crystal & space group & case & functional & remark & result \\
\hline
Pd8Bi2As & P4/mmm & - & r2SCAN & - & unscreened plasma energy of free electrons 3.68 eV; least unscreened plasma energy over polarisations 2.71 eV; lowest plasmon 19.64 eV; plasmonic quality −ε1/ε2 at 633 nm 0.23; sunlight absorbed by an opaque piece 39 %; daylight through a 10 nm film 21 % \\
Zr2MoB6 & P6/mmm & - & r2SCAN & metallic, and in good metals electrons carry most of the heat & electronic thermal conductivity by Wiedemann Franz at 300 K 34 W/(m K); bulk over shear modulus 1.24; longitudinal sound speed 9.10 km/s; transverse sound speed 5.67 km/s; mean sound speed 6.25 km/s; Debye temperature 871 K; minimum lattice thermal conductivity 2.5 W/(m K) \\
trigonal Rh-Ir-Cu compound Rh2Ir2Cu & P-3m1 & - & r2SCAN & - & bulk modulus 280 GPa \\
CsPbCl3 (100) [Pm-3m]/GaAs (100) [F-43m] stack, coincidence cell 2 & - & - & r²SCAN+rVV10 & - & work of separation 0.664 J/m²; shortest distance across 2.39 Å; interface dipole -0.394 eV \\
triclinic tantalum vanadium oxide TaV2O6 & P1 & - & r²SCAN+U & - & hole mass (at 30° from [1−11]) 12 m_e; hole mass (at 8° from [10−1]) 32 m_e \\
Mg3ZnTe4 & P-43m & (110) surface, ending in MgZnTe2 over Mg2Te2, from the bulk band edges & r²SCAN+rVV10 & - & surface electron affinity 3.63 eV \\
orthorhombic sodium palladium selenide Na2PdSe2 & Cmc21 & (100) face, 7.4 Å thin film & LDA & - & surface ionization energy 3.98 eV \\
tetragonal zinc gallium tin arsenide ZnGa2SnAs4 & I-4 & (101) face & r2SCAN & - & surface energy 0.81 J/m² \\
monoclinic BaAg2SiTe3S & Cm & - & r²SCAN+rVV10 and r²SCAN & - & strongest Raman line 222 cm-1; strongest Raman line percent of area 46; strongest Raman line efficiency 3000 ×10⁻⁹ per cm per sr; total Raman efficiency 6500 ×10⁻⁹ per cm per sr; mean electronic permittivity 7.54 \\
orthorhombic BaLaAuSe2S & Cmcm & - & r²SCAN+rVV10 & - & energy above hull 16 meV/atom; cohesive energy 4.97 eV/atom; density 6.79 g/cm³; formation energy with spin-orbit coupling -1.844 eV/atom \\
orthorhombic yttrium indium boride Y2InB2 & Cmmm & - & r2SCAN & - & volume 18.4 Å³ per atom \\
F-43m InAs(100) on I-42d CuInTe2(001), fit 2 & - & - & r²SCAN+rVV10 with HSE06 band edges & not checked against measurements & valence offset (film less substrate) -0.48 eV; conduction offset (film less substrate) -1.02 eV \\